DFT results

Compound, Space group, Functional, Result
rutile chromium(IV) oxide, P4₂/mnm, r²SCAN+U, cell volume 56.88 Å³; number of atoms in the cell 6; volume per atom 9.480 Å³
H₇Mg₃Re, P6₃/mmc, GGA-PBE, cell volume (22 atoms) 220.1 Å³
SnSeS, P3m1, rev-vdW-DF2, cell volume (Z = 4) 295.8 Å³; volume per atom 24.65 Å³
delafossite YCuO2, R-3m, DFT-LDA, cell volume (hexagonal axes) 176.1 Å³; number of formula units Z 3; volume per atom 14.68 Å³
Pb2BiTaO6, P4/mmm, MACE-MPA-0 (machine-learned potential), cell volume 156.3 Å³; number of atoms in the cell 10; volume per atom 15.63 Å³
AuLiPd₆, P4/mmm, r²SCAN+SOC, cell volume (8 atoms) 119.0 Å³
Mg₂O₆SbTl, P1̄, r²SCAN+rVV10, cell volume (Z = 2) 243.0 Å³
CuAu-ordered AsGa₂P, -, PBE+SOC, cell volume 90.51 Å³; number of formula units Z 1; volume per atom 22.63 Å³
LaLuO₆Y₂, Pm, GGA-PBEsol, cell volume 137.5 Å³; number of atoms in the cell 10; volume per atom 13.75 Å³
CrVO4-type titanium orthosilicate, -, rigid-ion Morse (force field), cell volume (24 atoms) 263.9 Å³
NaO₇Se₂Sm, P2₁/c, r²SCAN, cell volume 607.2 Å³; number of formula units Z 4; volume per atom 13.80 Å³
Ag5Au2In5(SO4)12, P-1, HSE, cell volume 1109 Å³; number of atoms in the cell 72